DFT results

[r2SCAN+U] SrFe2O4 in P21/c: total magnetic moment = 0.00 μB per formula unit
[r2SCAN+rVV10] CrTi3Se6S2 in Cm (remark: the magnetic order is undecided): total magnetic moment = 2.67 μB per formula unit
[PBEsol] CrNiSe2 in #164: total magnetic moment = 2.29 μB per formula unit
[r²SCAN] Ni2Pd6Sb in #71 (remark: the magnetic order is undecided): total magnetic moment = 0.00 μB per formula unit
[r²SCAN] CsTi2Cl7 in #11: total magnetic moment = 0.00 μB per formula unit
[r²SCAN] Ba3Cu2Sc2O5S2 in I4/mmm: total magnetic moment = 0.00 μB per formula unit
[PBEsol] Rb2ZnNiCl6 in #164 (remark: another spin order may be lower): total magnetic moment = 2.0 μB per formula unit
[r²SCAN] Rb2B4O7 in #2: total magnetic moment = 0.00 μB per formula unit
[r²SCAN] Ba2CoWO6 in #225: total magnetic moment = 0.00 μB per formula unit
[r²SCAN] MoAlGe in Fdd2: total magnetic moment = 0.00 μB per formula unit
[r²SCAN] Ba3O(CO4) in #62: total magnetic moment = 0.00 μB per formula unit
[r²SCAN] MnP-type RhSi: total magnetic moment = 0.00 μB per formula unit
[r2SCAN+D4] B4O5S in #1: total magnetic moment = 0.00 μB per formula unit
[r2SCAN+rVV10] Nb2RuTe6 in C2/m: total magnetic moment = 0.00 μB per formula unit
[HSE06] Mn3GaVSe8 in R3m (remark: doubtful; other calculations of this phase find no net moment): total magnetic moment = 7.00 μB per formula unit
[OFR2] VF3 in #221: total magnetic moment = 2.0 μB per formula unit